Calculated properties

| Compound | Symmetry | System | Theory | Result |
|---|---|---|---|---|
| PdCrSbO6 | P4_2nm, #102 | - | r2SCAN+U | second-order elastic constant C11 256 GPa; second-order elastic constant C12 221 GPa; second-order elastic constant C13 152 GPa; second-order elastic constant C33 480 GPa; second-order elastic constant C44 118 GPa; second-order elastic constant C66 220 GPa |
| NbCoRhPd | Pmmm, #47 | - | r²SCAN | nearest-neighbour bond length d(Co–Pd) 2.68 Å; nearest-neighbour bond length d(Nb–Rh) 2.68 Å |
| PtPb | P6_3/mmc, #194 | (0001) face, outermost layer half a layer of Pt, subsurface Pb | r²SCAN | work function Φ 4.22 eV |
| HgCd2Te3 | Cmc2_1, #36 | Te-site vacancy (VTe), site 4a at 0 0.17 0.37 | r2SCAN+rVV10 with HSE06 band edges | (2+/0) CTL above the VBM 0.33 eV; (2+/0) CTL below the CBM 0.73 eV; (0/2-) CTL above the VBM 0.97 eV; (0/2-) CTL below the CBM 0.10 eV |